Simulation summary

cubic Mn23C6 (Fm-3m), at a pressure of 1.5 GPa; GGA-PBEsol (remark: doubtful); ν_VRH 0.269; polycrystalline longitudinal sound velocity 7.532 km s⁻¹; isotropic aggregate V_S 4.234 km s⁻¹; θ_D^el 669.0 K
cubic Sn2Sc6N (Fm-3m); r²SCAN; ν_VRH 0.294; polycrystalline longitudinal sound velocity 5.437 km s⁻¹; isotropic aggregate V_S 2.935 km s⁻¹; θ_D^el 358.4 K
rhombohedral MnLa2CdO6 (R-3); GGA-PBEsol; ν_VRH 0.384; polycrystalline longitudinal sound velocity 5.243 km s⁻¹; isotropic aggregate V_S 2.278 km s⁻¹; θ_D^el 328.0 K
cubic KH (Fm-3m); GGA-PBEsol; ν_VRH 0.198; polycrystalline longitudinal sound velocity 4.418 km s⁻¹; isotropic aggregate V_S 2.712 km s⁻¹; θ_D^el 318.0 K
cubic TaZrK2O6 (Fm-3m); GGA-PBEsol; ν_VRH 0.263; polycrystalline longitudinal sound velocity 7.307 km s⁻¹; isotropic aggregate V_S 4.145 km s⁻¹; θ_D^el 575.5 K
ZrRhPdCo (Pmmm); GGA-PBEsol; ν_VRH 0.289; polycrystalline longitudinal sound velocity 5.673 km s⁻¹; isotropic aggregate V_S 3.088 km s⁻¹; θ_D^el 420.8 K